Calculated properties

According to GGA-PBEsol, ZrVRu2 (space group P4/mmm) has a lowest q = 0 optical phonon frequency ν_opt (minus sign if imaginary) of 99.75 cm^-1. At the HSE06 level, tetragonal BaLuIn2 (space group P4/mmm) shows a lowest q = 0 optical phonon frequency ν_opt (minus sign if imaginary) of 64.27 cm^-1. According to HSE06, tetragonal Sc2ZrN3 (space group I4/mmm) has a lowest q = 0 optical phonon frequency ν_opt (minus sign if imaginary) of 211.3 cm^-1. At the GGA-PBEsol level, cubic LiScNiSn (space group F-43m) shows a lowest q = 0 optical phonon frequency ν_opt (minus sign if imaginary) of 170.7 cm^-1 and a linear birefringence (e-ray index minus o-ray index) of 0.000. At the PET-MAD-S 1.6+D3(BJ) (machine-learned potential) level, Ag2AlGaSe4 (space group I-4) shows a lowest q = 0 optical phonon frequency ν_opt (minus sign if imaginary) of 29.55 cm^-1. According to r²SCAN, monoclinic CoNi3Al2 (space group P2/m) has a lowest q = 0 optical phonon frequency ν_opt (minus sign if imaginary) of 111.6 cm^-1. According to SevenNet-0 (machine-learned potential), tetragonal NaRbSeO4 (space group I-4) has a lowest q = 0 optical phonon frequency ν_opt (minus sign if imaginary) of 42.92 cm^-1. At the MACE-MPA-0 (machine-learned potential) level, NbWCo4 (space group F-43m) shows a lowest q = 0 optical phonon frequency ν_opt (minus sign if imaginary) of 55.58 cm^-1. According to PET-OMat-S (machine-learned potential), trigonal HfNi2As2 (space group P-3m1) has a lowest q = 0 optical phonon frequency ν_opt (minus sign if imaginary) of 91.81 cm^-1. At the rVV10 level, monoclinic InSiTe2S (space group C2) (at 1 gigapascals) shows a lowest q = 0 optical phonon frequency ν_opt (minus sign if imaginary) of 29.17 cm^-1. According to r2SCAN+D4, Mg2InPN4 (space group Pmn21) has a lowest q = 0 optical phonon frequency ν_opt (minus sign if imaginary) of 111.4 cm^-1, a mean clamped-ion dielectric constant of 4.672 and an isotropically averaged refractive index n(λ → ∞) of 2.162. According to r²SCAN, tetragonal EuZn2GaSi (space group I4mm) has a lowest q = 0 optical phonon frequency ν_opt (minus sign if imaginary) of 80.23 cm^-1. According to r²SCAN, rhombohedral NaNiCl3 (space group R-3) has a lowest q = 0 optical phonon frequency ν_opt (minus sign if imaginary) of 108.0 cm^-1. According to SG4, trigonal Cd3Hg3Se5Te (space group P3m1) has a lowest q = 0 optical phonon frequency ν_opt (minus sign if imaginary) of 15.80 cm^-1. According to GGA-PBEsol, cubic MgZrIrIn (space group F-43m) (-1.5% biaxial strain parallel to (001)) has a lowest q = 0 optical phonon frequency ν_opt (minus sign if imaginary) of 132.1 cm^-1. At the GGA-PBEsol level, Rh2ZnGe (space group P4/mmm) shows a lowest q = 0 optical phonon frequency ν_opt (minus sign if imaginary) of 99.94 cm^-1, an ab-plane electron-phonon resistivity at 300 K of 14.77 uOhm cm, a c-axis electron-phonon resistivity at 300 K of 19.77 uOhm cm, a total EPC strength λ of 0.324 and an electron mean free path at 300 K of 11.10 nm.